{"formula": "TlBa2NpO6", "sg": "C2/m", "xc": "r2SCAN meta-GGA", "minimum neptunium–oxygen bond distance d_min [angstrom]": 2.01, "minimum barium–oxygen bond distance d_min [angstrom]": 2.66, "minimum thallium–oxygen bond distance d_min [angstrom]": 2.66}
{"formula": "Ag2PdGaF6", "sg": "P-1", "xc": "r2SCAN meta-GGA", "elastic tensor component C44 [GPa]": 18.3, "elastic tensor component C55 [GPa]": 30.3, "elastic tensor component C66 [GPa]": 32.9, "elastic tensor component C14 [GPa]": -6.2, "elastic tensor component C15 [GPa]": -17.4, "elastic tensor component C16 [GPa]": 2.3}
{"formula": "Rb3HI2", "sg": "P-3m1", "xc": "r2SCAN+rVV10", "m*_DOS (electrons) [m_e]": 0.43, "effective conduction band density of states (300 K) [per cm³]": 7.1e+18, "energy difference between the first and second conduction bands [eV]": 1.06, "valence-band hole effective mass [m_e]": 11, "hole density-of-states effective mass [m_e]": 14, "effective density of states in the valence band at 300 K [per cm³]": 1.3e+21}
{"formula": "Mg6ZnIn5", "sg": "P2/m", "xc": "r2SCAN meta-GGA", "unscreened Drude plasma energy [eV]": 8.51, "smallest principal Drude plasma energy ħω_p [eV]": 7.76, "−ε_1/ε_2 at 633 nm": 0.71, "solar absorptivity of the opaque material [%]": 16, "fraction of daylight transmitted by a 10-nm-thick film [%]": 12, "average interband dielectric loss factor ε″ over the 800–2500 nm band": 21}
{"formula": "Mg6CdZnO8", "sg": "P4/mmm", "case": "Cd vacancy, in the growth that favours it most", "xc": "r2SCAN with HSE06 band edges", "remark": "further charges may be stable", "formation energy E_f of the defect with charge -1 for a Fermi level at the top of the valence band [eV]": 1.86, "formation energy E_f of the defect with charge -2 for a Fermi level at the top of the valence band [eV]": 2.22}
{"formula": "Ag4Mg5In", "sg": "P4/mmm", "xc": "SCAN+rVV10", "DOS within ~0.2 eV of E_F [states/eV per atom]": 0.263}
{"formula": "C2H6AlCl3Se", "sg": "Pbcm", "xc": "r2SCAN+rVV10", "convex hull distance ΔE_hull [meV atom⁻¹]": 36, "crystal binding energy relative to isolated atoms [eV/atom]": 3.75, "theoretical density [g/cm^3]": 2.04}
{"formula": "SnTaVS6", "sg": "P-31m", "xc": "TM", "remark": "not the ground state", "DOS within ~0.4 eV of E_F [states/eV per atom]": 0.453, "DOS spin polarization near E_F [%]": 54.37, "max. atomic spin moment m_s [μB]": 1.182}
{"formula": "Fe2Sb3Se", "sg": "Pm", "xc": "r2SCAN meta-GGA", "slope of ln(magnetic moment) vs. ln(volume)": 3.60, "bulk modulus [GPa]": 58.8}
{"formula": "Ni2Ir", "sg": "Cmcm", "xc": "r2SCAN meta-GGA", "ΔH_f [eV/atom]": 0.03}
{"formula": "Bi2NiO6", "sg": "P4_2/mnm", "case": "evaluated at temperature T = 600 K", "xc": "r2SCAN+U", "third- to second-order force ratio F_3/F_2 in percent at classical thermal displacements": 22, "percentage contribution of four-phonon processes to the scattering of heat-carrying phonons": 12, "percent of lattice heat conduction due to interband phonon tunneling": 7}
{"formula": "amorphous Ge40Si8Se52 (at.%)", "xc": "r2SCAN+rVV10", "remark": "a learned potential made the glass", "density (d) [g/cm^3]": 4.508, "E [GPa]": 29.149, "mean coordination": 2.940, "mean bond distance [angstrom]": 2.457, "ΔE_f [eV/atom]": -0.170}
{"formula": "CsAuS2", "sg": "P4/mbm", "xc": "r2SCAN+rVV10 shifted to the HSE06 gap", "calculated E_onset − E_g [eV]": 0.58, "lowest photon energy with direct absorption coefficient α_dir ≥ 10 μm⁻¹ [eV]": 2.98, "direct optical absorption coefficient α at λ = 589 nm [per μm]": 0.00, "ideal solar cell efficiency for a 0.5 μm thick absorber with direct absorption only [%]": 8.4}
{"formula": "Ta4ZnSi", "sg": "I422", "xc": "r2SCAN meta-GGA", "minimum zinc–silicon bond distance d_min [angstrom]": 2.51, "minimum tantalum–silicon bond distance d_min [angstrom]": 2.66}
{"formula": "Sn3Si4C3", "sg": "R3m", "case": "+2% biaxial strain in the (0001) plane", "xc": "PET-OMat-S (machine-learned potential)", "mean atomic volume [Å^3/atom]": 18.6}
{"formula": "Ga2AsSb", "sg": "P4/nmm", "xc": "DFT (PBEsol)", "softest optical mode frequency at q = 0 (negative if unstable) [cm^-1]": 39.92}
{"formula": "beta-SnB4O7", "case": "CB electrons", "xc": "HSE06 + SOC", "300 K Seebeck coefficient when doped to 1e+18 carriers per cubic centimeter [μV/K]": -438, "300 K Seebeck coefficient when doped to 1e+19 carriers per cubic centimeter [μV/K]": -244, "300 K Seebeck coefficient when doped to 1e+20 carriers per cubic centimeter [μV/K]": -88}
{"formula": "CaY2Au2", "sg": "P4/mbm", "xc": "r2SCAN meta-GGA", "calculated E_g^SOC [eV]": 0.00}
{"formula": "MgFeGeO4", "sg": "Imma", "xc": "r2SCAN+U", "B/G ratio": 2.12, "longitudinal sound velocity v_L [km s⁻¹]": 7.72, "shear wave velocity [km s⁻¹]": 4.15, "mean sound velocity v_m [km s⁻¹]": 4.64, "characteristic Debye temperature Θ [K]": 633, "lower limit of lattice thermal conductivity [W/m-K]": 1.9}
{"formula": "Ce4N2SCl", "sg": "P2/m", "xc": "r2SCAN meta-GGA", "mean atomic volume [Å^3/atom]": 20.4}
{"formula": "Mg2Sc2Se5", "sg": "C2/m", "xc": "r2SCAN+rVV10", "mean atomic volume [Å^3/atom]": 22.4}
{"formula": "monoclinic ZrO2", "sg": "P21/c", "case": "Sr on Zr's site next to interstitial H", "xc": "r2SCAN meta-GGA", "remark": "the host may rearrange around Sr_Zr–H_i(+2); a lower state of Sr_Zr–H_i(+2) may be missing; the host may rearrange around Sr_Zr–H_i(+1)", "(+1/+2) level relative to the valence band maximum [eV]": -0.29}
{"formula": "Sr2CaCu2", "sg": "P4/mbm", "xc": "r2SCAN meta-GGA", "strontium 4d density of states at the Fermi energy per eV per strontium atom": 0.61, "calcium 3d density of states at the Fermi energy per eV per calcium atom": 0.63, "copper 3d density of states at the Fermi energy per eV per copper atom": 0.052}
{"formula": "La6InAl", "sg": "P4/mmm", "xc": "r2SCAN meta-GGA", "real permittivity ε′ at 633 nm": -14, "imaginary part of the dielectric function at 633 nm": 28}